Simulation summary

## FeSi-type OsSi in P213
PBE results
unit cell volume (Z = 4): 109.7 Å³

## Se8 Zr5 in Cm
r2SCAN+rVV10 results
unit cell volume (26 atoms): 614.6 Å³

## Hf1 Si4 Ti2 V1 in Pmmm
PET-OMat-S (machine-learned potential) results
unit cell volume (8 atoms): 120.2 Å³

## MoAl2 in Pmmn
r2SCAN+rVV10 results
unit cell volume: 91.49 Å³
number of formula units Z: 2
volume per atom: 15.25 Å³

## Ag1 Fe1 Mn2 Se4 in I-4
r2SCAN results
unit cell volume: 390.4 Å³
number of formula units Z: 2

## chalcopyrite copper indium diselenide
r2SCAN results
unit cell volume: 393.0 Å³
number of atoms in the cell: 16
volume per atom: 24.56 Å³

## Ag2PF6 in C2/c
r2SCAN results
unit cell volume (36 atoms): 486.0 Å³
volume per atom: 13.50 Å³

## Ag4 O8 Si1 Sn1 Zn2 in P1
PBEsol results
unit cell volume: 218.3 Å³
number of formula units Z: 1
volume per atom: 13.64 Å³

## 211 MAX phase Ti$_2$AlC
HSE06 results
unit cell volume (8 atoms): 109.6 Å³

## green phase Lu211
r2SCAN results
unit cell volume: 472.3 Å³
number of formula units Z: 4

## Br6 Na3 Sm1 in R3
r2SCAN results
unit cell volume (hexagonal axes): 943.5 Å³
number of atoms in the cell: 30
volume per atom: 31.45 Å³

## B2 P1 Ta5 in I4/mcm
PBE results
unit cell volume: 441.6 Å³
number of atoms in the cell: 32

## Ba2 Ni1 O6 Th1 in C2/m
r2SCAN results
unit cell volume (60 atoms): 919.2 Å³

## Be2 Os2 Ru1 V3 in C2
r2SCAN results
unit cell volume: 390.7 Å³
number of atoms in the cell: 32

## Nb6 W1 in I4/mmm
GFN1-xTB (tight binding) results
unit cell volume (Z = 2): 257.9 Å³

## tungsten phosphide in P-6m2
r2SCAN results
unit cell volume: 28.92 Å³
number of formula units Z: 1

## Al2 In2 N7 Sc3 in R3m
r2SCAN+D3(BJ)-ATM results
unit cell volume (hexagonal axes): 452.0 Å³
number of atoms in the cell: 42
volume per atom: 10.76 Å³

## Cl2 I1 Lu1 in C2/m
r2SCAN+rVV10 results
unit cell volume (16 atoms): 521.1 Å³

## P1 Re2 in Pnma
BEEF-vdW results
unit cell volume: 166.1 Å³
number of atoms in the cell: 12

## Mg1 Se1 Te1 Zn1 in I2$_1$2$_1$2$_1$
r2SCAN+rVV10 results
unit cell volume (16 atoms): 437.1 Å³

## potassium astatide in Fm-3m
r2SCAN+D3(BJ)-ATM results
unit cell volume: 375.1 Å³
number of formula units Z: 4

## beta-Ti$_3$Au in Pm-3n
LDA results
unit cell volume: 124.2 Å³
number of formula units Z: 2

## Cd1 Pb1 S1 Se1 in P4/mmm
PET-OMat-S (machine-learned potential) results
unit cell volume (4 atoms): 102.9 Å³

## BaSi6N8O in Imm2
CHGNet 0.3.0 (machine-learned potential) results
unit cell volume: 389.6 Å³
number of formula units Z: 2

## Tl2GeS in I-42d
r2SCAN+SOC results
unit cell volume (16 atoms): 478.7 Å³

## C3 Ge4 Sn1 in P3m1
LDA results
unit cell volume: 119.7 Å³
number of formula units Z: 1
volume per atom: 14.96 Å³

## Cu1 Hg2 Pd4 Sn1 in P4/mmm
r2SCAN results
unit cell volume: 131.7 Å³
number of formula units Z: 1
volume per atom: 16.46 Å³

## Cd2Hg2ZnSe5 in R3m
r2SCAN+D3(BJ)-ATM+SOC results
unit cell volume (hexagonal axes, 30 atoms): 821.5 Å³
volume per atom: 27.38 Å³

## CoZn5 in R32
optB88-vdW results
unit cell volume (hexagonal axes, Z = 3): 235.8 Å³
volume per atom: 13.10 Å³

## RbCu3SSe in P3m1
r2SCAN results
unit cell volume: 156.4 Å³
number of formula units Z: 1

## F4 La2 S2 Sr1 in I4/mmm
r2SCAN results
unit cell volume (18 atoms): 325.8 Å³
volume per atom: 18.10 Å³

## Co3 Fe5 Ni1 Pd1 in Cm
SevenNet-0 (machine-learned potential) results
unit cell volume: 237.0 Å³
number of formula units Z: 2